DFT results

1. AcPtGe (#187): r²SCAN calculated band gap 0.0 eV
2. hcp Pt: revPBE calculated band gap 0.0 eV; vs experimental value: Pt (phase not stated): band gap = 0 eV (a metal, no gap)
3. GaN, uniaxially strained by -2% along [0001]: HSE06@PBE calculated band gap 3.3 eV; vs experimental value: unstrained GaN (hexagonal, P63mc): band gap = 3.44 eV (298 K)
4. LiOsO3 (R3c), on the lattice of LiNbO3: PBE calculated band gap 0.0 eV
5. TiSiC2 (#156), +2% [1-100] uniaxial strain, lateral dimensions fixed: LDA (remark: doubtful: the k-points may have missed a band edge, or a crossing of bands) calculated band gap 1.1 eV
6. KTlSb2Te4 (R-3m): HSE06 calculated band gap 0.8 eV
7. ZrO2 (Pca21): HSE06@PBE calculated band gap 5.9 eV; vs experimental value: ZrO2 (phase not stated): band gap = 5.8 eV (gate oxide)
8. ZnGeN2 (#160): HSE06 calculated band gap 0.4 eV; vs experimental value: ZnGeN2 (Pna21): band gap = 3.2 eV